First-principles data

crystal, symmetry, theory, result
ScMgGa, "P-62m, #189", DFT (r2SCAN), unit-cell volume 185.1 Å³; number of atoms in the cell 9
La2Y3S4, "C2/m, #12", DFT (r2SCAN), unit-cell volume (Z = 2) 445.0 Å³
TiPdZn2, "Pmmn, #59", DFT-PBEsol, unit-cell volume 113.5 Å³; number of formula units Z 2
Mg2CuSb2, "I-42d, #122", DFT (r2SCAN), unit-cell volume 447.6 Å³; number of formula units Z 4; volume per atom 22.38 Å³
NaCeNTe, P4/nmm, r²SCAN+rVV10, unit-cell volume (Z = 2) 177.8 Å³
delta-TaN, "Fm-3m, #225", SCAN, unit-cell volume 84.20 Å³; number of atoms in the cell 8
tetragonal PtO, -, DFT (r2SCAN), unit-cell volume (Z = 2) 51.92 Å³
B2 RhGa, -, "PET-OMATPES (a learned potential that was trained on r²SCAN), at its own relaxed structure and not DFT's", unit-cell volume 27.16 Å³; number of formula units Z 1
tavorite LiCr(PO4)F, -, r²SCAN+U, unit-cell volume (16 atoms) 168.8 Å³; volume per atom 10.55 Å³
Ir2Rh2Cu, "Cm, #8", DFT (r2SCAN), unit-cell volume (Z = 2) 135.4 Å³; volume per atom 13.54 Å³
Co4Nb3V, "I4/mmm, #139", SOGGA, unit-cell volume (Z = 2) 206.8 Å³; volume per atom 12.93 Å³
CsO4I, "I41/amd, #141", DFT-PBEsol, unit-cell volume (Z = 4) 524.4 Å³
Co2Pd, "P-3m1, #164", DFT-PBE, unit-cell volume 37.72 Å³; number of atoms in the cell 3
CaP2O6N2H6, P-3, r²SCAN+rVV10, unit-cell volume (17 atoms) 161.5 Å³; volume per atom 9.500 Å³
NaAlS2, "P-3m1, #164", DFT (LDA), unit-cell volume 69.00 Å³; number of formula units Z 1
GaAlNAs, "P3m1, #156", DFT (LDA), unit-cell volume 64.63 Å³; number of formula units Z 1
MoRu2, "C2/m, #12", DFT (r2SCAN), unit-cell volume 170.4 Å³; number of atoms in the cell 12
TbNiGa, "Pnma, #62", DFT (r2SCAN), unit-cell volume (12 atoms) 213.2 Å³
Rb3AgH4, "Imm2, #44", hybrid DFT (HSE06), unit-cell volume (16 atoms) 363.4 Å³; volume per atom 22.71 Å³
Cd3(BO3)As, "P63/mmc, #194", DFT (r2SCAN), unit-cell volume 242.1 Å³; number of formula units Z 2
RhCuAl2, "Cmme, #67", DFT (r2SCAN), unit-cell volume (Z = 4) 210.9 Å³; volume per atom 13.18 Å³
wurtzite AlSb, "P63mc, #186", r²SCAN+D4, unit-cell volume 117.0 Å³; number of atoms in the cell 4
NiAs-type TiTe, -, DFT-PBEsol, unit-cell volume 81.62 Å³; number of formula units Z 2
ordered Zr0.25Hf0.75O2, "Cmmm, #65", DFT-PBEsol, unit-cell volume 300.9 Å³; number of atoms in the cell 24